Simulation summary

When the (10$\bar{1}$0) hexagonal Ti-Cu compound TiCu$_{2}$ surface [P6/mmm, no. 191] (slab thickness = 10.9 Å) is calculated with DFT (PBEsol), the calculated electronic band gap is 0.0 eV. When orthorhombic BaCuCmS$_{3}$ [Cmcm, no. 63] is calculated with r2SCAN meta-GGA, the minimum copper–sulfur bond distance d$_{min}$ is 2.33 angstrom, the Cm–S nearest-neighbor distance is 2.76 angstrom and the minimum barium–sulfur bond distance d$_{min}$ is 3.15 angstrom. We ran TM on trigonal MgCo$_{2}$Zn$_{3}$SnSi [P3m1, no. 156] (m/n superlattice, m = 2, n = 2) and found that its mean density of states in a window of roughly ±0.4 eV centred on E$_{F}$ is 0.400 states/eV per atom. We ran r2SCAN meta-GGA on ScFeGe [I4/mmm] and found that its K$_{0}$ is 105 GPa. We ran HISS on monoclinic tellurium disulfide (TeS$_{2}$) [C2, no. 5] and found that its calculated electronic band gap is 2.2 eV. When tetragonal Y-Pd-Zn compound YPd$_{4}$Zn$_{8}$ [I4/mmm, no. 139] is calculated with r2SCAN meta-GGA, the Y 4d PDOS per atom integrated over occupied states is 2.4, the mean energy of the filled yttrium 4d states measured from the Fermi level is -2.45 eV, the Pd 4d PDOS per atom integrated over occupied states is 9.5, the mean energy of the filled palladium 4d states measured from the Fermi level is -3.47 eV, the Zn 3d PDOS per atom integrated over occupied states is 10 and the mean energy of the filled zinc 3d states measured from the Fermi level is -7.46 eV. We ran r2SCAN meta-GGA on tetragonal scandium titanium zinc carbide (Sc$_{2}$TiZnC) [P4/mmm, no. 123] and found that its real part ε$_{1}$ of the complex permittivity for 633 nm light is 6.5 and its imaginary part of the dielectric function at 633 nm is 16. When tetragonal TiSb$_{2}$(112) deposited on orthorhombic GeSe(100) is calculated with r2SCAN+rVV10 (remark: this method failed a lab check: work of separation), the work of separation is 0.60 J m-2.